DFT results

Calculations on the calcium cerium copper germanide CaCeCu$_{2}$Ge$_{2}$ [P$\bar{3}$m1, trigonal] with r²SCAN yield a Fermi-level density of states of 0.35 per eV per atom. Calculations on the cesium lithium selenide CsLiSe [P4/nmm, tetragonal] with r2SCAN+rVV10 yield a conduction-band effective mass parallel to the ab plane of 0.48 m₀. With r²SCAN, we obtain for the calcium copper oxide CaCu$_{4}$O$_{3}$ [Pmma, orthorhombic] (remark: the magnetic order is undecided) a largest atomic magnetic moment of 0.22 Bohr magnetons and a magnetic energy difference ΔE = E$_{other}$ − E$_{FM}$ (lowest-energy other order) of -1 meV per magnetic atom. Calculations on C$_{16}$H$_{11}$BrO [Pc, monoclinic] with r2SCAN+rVV10 shifted to the HSE06 gap yield a RI at 589 nm (along a) of 1.99, an index of refraction along b at a wavelength of 589 nm of 2.11 and a refractive index along c* at a wavelength of 589 nm of 2.18. With r²SCAN, we obtain for the nickel rhodium arsenide NiRhAs$_{6}$ [C2/m, monoclinic] a cell volume per atom of 18.7 Å³ per atom. Calculations on the V-Zn-Al-Ga compound V$_{3}$Zn$_{6}$Al$_{2}$Ga [C2/m, monoclinic] (biaxial ε$_{∥}$ = -2.25%, (001) plane) with r²SCAN yield a maximum first-shell bond length around aluminum of 2.697 Å and a (001) out-of-plane strain of 1.207 %. With r²SCAN, we obtain for the Ca-Au-Sn compound CaAuSn$_{2}$ [Cmcm, orthorhombic] a ⟨q$_{Bader}$⟩(Ca) of 1.38 e, a ⟨q$_{Bader}$⟩(Au) of -1.14 e and a ⟨q$_{Bader}$⟩(Sn) of -0.12 e. Calculations on the lithium barium lanthanum bromide LiBaLaBr$_{6}$ [P$\bar{3}$1c, trigonal] with r2SCAN+rVV10 yield a nearest-neighbour Li–Br distance of 2.76 Å, a nearest-neighbour La–Br distance of 2.94 Å and a nearest-neighbour Ba–Br distance of 3.21 Å. With r2SCAN+rVV10 with HSE06 band edges, we obtain for Co on Zn's site in ZnTe [P63mc] (site 2b at 1/3 2/3 0.12) (remark: further charges may be stable) a no. of unpaired e⁻ (charge 0) of 3 and a no. of unpaired e⁻ (charge -1) of 2. Calculations on Ba2Mg6Zn3 [P-62m] with r²SCAN yield a magnitude of the Zn quadrupole coupling constant of 3.23 MHz and a highest NQR transition frequency for Zn of 0.969 MHz. Calculations on RbNa$_{2}$Sc$_{2}$InO$_{6}$ [P6$_{3}$/mmc, hexagonal] with HSE06 yield a magnetic moment per atom of 0.00 Bohr magnetons per atom. With r2SCAN linear response, we obtain for Sm2CrN3 [Immm] a Curie-Weiss temperature from linear response of 232 K and a T_N^MFA (linear response) of 1325 K. Calculations on C$_{17}$H$_{10}$Br$_{2}$F$_{2}$N$_{6}$ [P2$_{1}$/m, monoclinic] with r2SCAN+rVV10 yield an EFG V$_{zz}$ (Br) of 73.7 ×10²¹ V/m², an EFG asymmetry (Br) of 0.09, a magnitude of the Br quadrupole coupling constant of 550 MHz and a highest NQR transition frequency for Br of 275 MHz. With r2SCAN with spin–orbit coupling, we obtain for holes in ReO3-type WO$_{3}$ (remark: The undoped crystal's own electrons and holes change the coefficient by 10 μV/K or more up to 10¹⁸ per cm³ at 600 K and up to 10²⁰ at 900 K, and the second set's often at heavier doping and lower temperature too. Those values, of which some even have their sign reversed, hang on the gap, and on giving electrons and holes the same relaxation time. r2SCAN usually makes a gap too narrow. HSE06 gives these bands a gap of 1.51 eV) a largest ratio of power factor to scattering time at room temperature of 43 ×10¹⁰ W/(m K² s), a largest ratio of power factor to scattering time at 600 K of 77 ×10¹⁰ W/(m K² s) and a largest ratio of power factor to scattering time at 900 K of 99 ×10¹⁰ W/(m K² s). With r²SCAN, we obtain for the Ta-Pd-Cu compound TaPd$_{2}$Cu [I4/mmm, tetragonal] a ρλ along the worst axis of 26.3 ×10⁻¹⁶ Ω m². Calculations on a (001) slab of SnVO(PO$_{4}$) [P$\bar{1}$, triclinic] (SnO-terminated, with O beneath) with r2SCAN+U yield a shift of the outer Sn atoms toward the vacuum, relative to the slab midplane of -0.07 Å and a shift of the outer O atoms toward the vacuum, relative to the slab midplane of 0.02 Å.